Calculated properties

At the DFT (r2SCAN) level, Au$_{3}$Lu$_{3}$Sb$_{4}$ (space group I-43d) shows a rms displacement along one axis at 298 K (Lu) of 0.099 Å, a rms displacement along one axis at 298 K (Au) of 0.097 Å and a rms displacement along one axis at 298 K (Sb) of 0.086 Å.
According to r²SCAN+rVV10, Mn$_{3}$Cs$_{2}$Se$_{4}$ (space group Ibam) has a rms displacement along one axis at 298 K (Cs) of 0.141 Å, a rms displacement along one axis at 298 K (Mn) of 0.117 Å and a rms displacement along one axis at 298 K (Se) of 0.118 Å.
According to DFT (r2SCAN), B2 CuPd has a rms displacement along one axis at 298 K (Pd) of 0.086 Å and a rms displacement along one axis at 298 K (Cu) of 0.092 Å.
According to DFT (r2SCAN), Ba$_{7}$TiB$_{6}$O$_{18}$ (space group R-3) has a rms displacement along one axis at 298 K (Ba) of 0.101 Å, a rms displacement along one axis at 298 K (Ti) of 0.076 Å, a rms displacement along one axis at 298 K (B) of 0.089 Å and a rms displacement along one axis at 298 K (O) of 0.107 Å.